compound, symmetry, method, result
LiSrGaP2, I-4m2, SevenNet-l3i5 (machine-learned potential), cell volume (10 atoms) 201.7 Å³
triclinic Li2Ni3Al2O8, P1, r2SCAN+U, cell volume (Z = 2) 267.9 Å³
tetragonal TaO2Br, P4/mmm, r²SCAN, cell volume 78.61 Å³; number of formula units Z 1; volume per atom 19.65 Å³
tetragonal CaCo2BP, I4mm, r²SCAN, cell volume (10 atoms) 134.4 Å³
cubic ordered Ba0.5Sr0.5Hf0.5Ti0.5O3, F-43m, MACE-MPA-0 (machine-learned potential), cell volume (40 atoms) 543.3 Å³
rhombohedral Bi2Te3, R-3m, rVV10, cell volume (hexagonal axes) 542.0 Å³; number of formula units Z 3
Gd2NiIn10, I4/mmm, PBE+U, cell volume (Z = 2) 699.7 Å³
tetragonal SrRh4As2, P4_2/mnm, r²SCAN, cell volume 234.5 Å³; number of formula units Z 2; volume per atom 16.75 Å³
orthorhombic ScIr2As2, Fmmm, SevenNet-0 (machine-learned potential), cell volume (20 atoms) 348.7 Å³
hexagonal ordered Ba0.5Sr0.5ZnSi, P-6m2, r²SCAN, cell volume 608.2 Å³; number of atoms in the cell 24; volume per atom 25.34 Å³
hexagonal LaPd3, P6_3/mmc, r²SCAN, cell volume 298.6 Å³; number of formula units Z 4
Fe2AlSi, P4/mmm, r²SCAN, cell volume 43.08 Å³; number of formula units Z 1; volume per atom 10.77 Å³